Simulation summary

| Formula | Space group | System | Theory | Remark | Result |
|---|---|---|---|---|---|
| Sr₂MgAu₃Sb₄ | P4̄m2 | - | r2SCAN+rVV10 | - | ε2 at 3 eV excluding the intraband (Drude) term 17; ε2 at 5 eV excluding the intraband (Drude) term 6.4 |
| ordered ZrVGe₀.₅Si₀.₅ | P4mm | - | r2SCAN | - | second-order elastic constant C11 196 GPa; second-order elastic constant C12 150 GPa; second-order elastic constant C13 73.8 GPa; second-order elastic constant C33 312 GPa; second-order elastic constant C44 106 GPa; second-order elastic constant C66 154 GPa |
| Rb₂OsBrCl₆ | P1̄ | - | r2SCAN+rVV10 | - | E_form -1.3 eV atom⁻¹ |
| In5GaP6 | P3m1 | - | GFN1-xTB (tight binding) | - | cell volume per atom 26 Å³/atom |
| Tm(NO3)3 | P21/c | - | r2SCAN+rVV10 | - | conduction-band effective mass along b 2.6 m_0; electron mass parallel to the c-axis 3.2 m_0; conduction-band effective mass along the bc-plane normal 35 m_0 |
| barium platinate | P6₃mc | - | r2SCAN | without LO-TO splitting | highest Γ-point phonon frequency 624 cm-1 |
| La₆SnSb | P4/mmm | - | r2SCAN | - | lanthanum 5d density of states at the Fermi energy per eV per lanthanum atom 1.35; lanthanum 4f density of states at the Fermi energy per eV per lanthanum atom 0.15; tin 5s density of states at the Fermi energy per eV per tin atom 0.012; tin 5p density of states at the Fermi energy per eV per tin atom 0.28; antimony 5s density of states at the Fermi energy per eV per antimony atom 0.012; antimony 5p density of states at the Fermi energy per eV per antimony atom 0.20 |
| CaCo₃B₂ | P6/mmm | - | r2SCAN | - | modulus of the cobalt nuclear quadrupole coupling e²Qq/h 29.7 MHz; highest-frequency Co NQR line 6.12 MHz; B-site Vzz 0.15 ×10²¹ V/m²; asymmetry parameter η of the B EFG tensor 0.00; modulus of the boron nuclear quadrupole coupling e²Qq/h 0.148 MHz; highest-frequency B NQR line 0.074 MHz |
| Mn₄FeCo₁₀Ge₅ | R3̄m | - | r2SCAN | - | mean Bader charge on manganese atoms 0.60 e; mean Bader charge on iron atoms 0.43 e; mean Bader charge on cobalt atoms -0.24 e; mean Bader charge on germanium atoms -0.08 e |
| Ho₃Co₁₁B₄ | P6/mmm | - | r2SCAN | - | per-atom electron population of the occupied Ho(5d) states 2.3; occupied Ho 5d band center relative to the Fermi level -2.90 eV; per-atom electron population of the occupied Co(3d) states 7.8; occupied Co 3d band center relative to the Fermi level -2.49 eV; per-atom electron population of the occupied B(2p) states 2.7; occupied B 2p band center relative to the Fermi level -4.10 eV |
| CrPd₂O₆ | - | neutral oxygen vacancy (VO) (next to 1 Cr and 2 Pd) in a sheet, 27 atoms per supercell | HSE06 | - | theoretical largest energy gap near the Fermi level 1.446 eV; theoretical electronic gap between occupied and empty levels 1.446 eV; cell spin magnetic moment 6 μ_B; largest local spin magnetic moment μ_spin 1.895 μ_B |
| Sr₄ZrIr₂O₉ | P321 | (213̄0) slab | r2SCAN | may be polar | surface energy per unit area 1.1 J/m2 |
| Na₃GaH₆ | Cmc2₁ | - | r2SCAN | - | Ga-site Vzz 4.01 ×10²¹ V/m²; asymmetry parameter η of the Ga EFG tensor 0.71; modulus of the gallium nuclear quadrupole coupling e²Qq/h 16.6 MHz; highest-frequency Ga NQR line 8.97 MHz |
| NbZrCGe | P6̄m2 | - | r2SCAN+SOC | - | E_form -0.8 eV atom⁻¹ |
| chalcopyrite copper aluminium diselenide | - | free holes | HSE06+SOC | - | Seebeck coefficient α for a doping density of 1e+18/cm³ at 600 K 642 μV K⁻¹; Seebeck coefficient α for a doping density of 1e+19/cm³ at 600 K 446 μV K⁻¹; Seebeck coefficient α for a doping density of 1e+20/cm³ at 600 K 264 μV K⁻¹; Seebeck coefficient α for a doping density of 1e+21/cm³ at 600 K 128 μV K⁻¹ |
| Ti₃Ta₃Pt₂ | R32 | - | r2SCAN | - | (ρλ)_max (worst transport axis) 16.9 ×10⁻¹⁶ Ω m² |